Cu₂ZnHfSe₄ (space group C2); PBEsol; volume of the unit cell 358.7 Å³; number of atoms in the cell 16
LiNb3O8 (space group P21/c); PBEsol; cell volume V (48 atoms) 546.7 Å³; volume per atom 11.39 Å³
Fr₂TlGaF₆ (space group Fm3̄m); r2SCAN; cell volume (40 atoms) 789.6 Å³
CaAgTe₂ (space group C2); r2SCAN; unit-cell volume (Z = 40) 4778 Å³
Nb₅Pd₄P₄ (space group I4/m); r2SCAN; unit cell volume 390.5 Å³; number of atoms in the cell 26
Pb₂CdS₂Se (space group Imm2); PBEsol; unit cell volume (12 atoms) 295.7 Å³
ordered SnS₁.₅Se₀.₅ (space group Pm); r2SCAN+D3(BJ); unit cell volume 144.6 Å³; number of atoms in the cell 6
KCd2InTe4 (space group I-42m); PBEsol; unit-cell volume 610.1 Å³; number of formula units Z 2; volume per atom 38.13 Å³
Ba₂CuO₂F (space group R3̄m); PBEsol; volume of the unit cell (hexagonal axes) 379.0 Å³; number of formula units Z 3
Ce₂PtRh₅B₂ (space group I4/mmm); SevenNet-0 (machine-learned potential); unit cell volume (20 atoms) 309.9 Å³
Sc₃V₂Si₃ (space group P6₃/mcm); r2SCAN; unit cell volume (16 atoms) 266.2 Å³
PbCdSSe (space group P3m1); PBEsol; unit cell volume (4 atoms) 124.4 Å³
In₂Te₃ (space group P6₃mc); optB86b-vdW; cell volume 308.9 Å³; number of formula units Z 2
Fe₃PtPd₂ (space group Cmmm); EAM (force field); unit cell volume 157.4 Å³; number of formula units Z 2; volume per atom 13.12 Å³
CaZnO₂ (space group R3̄m); r2SCAN; cell volume V (hexagonal axes, 12 atoms) 138.5 Å³; volume per atom 11.54 Å³
γ-Ni₂SiO₄; rigid-ion Morse (force field); volume of the unit cell (Z = 8) 530.1 Å³
Ti8CN2 (space group C2/m); r2SCAN; unit-cell volume 299.9 Å³; number of atoms in the cell 22
Sn₂TaNbO₇ (space group Cm); SevenNet-l3i5 (machine-learned potential); cell volume V (22 atoms) 311.8 Å³
Pb₂Hg₄S₃Te₃ (space group P3m1); PBEsol; unit cell volume (12 atoms) 397.8 Å³
SrAgSi (space group I4̄m2); r2SCAN; volume of the conventional unit cell (Z = 4) 301.6 Å³; volume per atom 25.14 Å³
TiZnGe (space group P-6m2); HSEsol; volume of the conventional unit cell 44.21 Å³; number of atoms in the cell 3; volume per atom 14.74 Å³
BaAu₂Bi₂ (space group P2₁/m); r2SCAN; unit cell volume 289.5 Å³; number of formula units Z 2; volume per atom 28.95 Å³
HfZrAuZn (space group P4mm); PET-OMat-S (machine-learned potential); unit-cell volume (4 atoms) 76.61 Å³
Pb₃Hf₂O₉F₂ (space group C2/c); r2SCAN+rVV10; unit-cell volume 864.6 Å³; number of atoms in the cell 64
cubic CaTiO3 (space group Pm-3m); r2SCAN; unit cell volume (Z = 1) 57.15 Å³
Ca₂MoFeSi₂ (space group P4̄m2); PBEsol; volume of the unit cell 117.1 Å³; number of formula units Z 1
WNi (space group P4/mmm); PBEsol; unit cell volume (2 atoms) 25.93 Å³
NbPd₂Sn (space group Fm3̄m); TPSS; unit cell volume (16 atoms) 272.8 Å³
PbCaHf₂O₆ (space group P4/mmm); MACE-MPA-0 (machine-learned potential); unit cell volume 140.9 Å³; number of formula units Z 1
ZrNi12In3 (space group P4/mmm); r2SCAN; cell volume V 202.9 Å³; number of formula units Z 1
CrMo₂Os₆Si₃ (space group Immm); HSE06; cell volume 324.4 Å³; number of formula units Z 2
CsRbK₂CuAs₂ (space group R3m); PBEsol; cell volume V (hexagonal axes) 793.9 Å³; number of formula units Z 3; volume per atom 37.81 Å³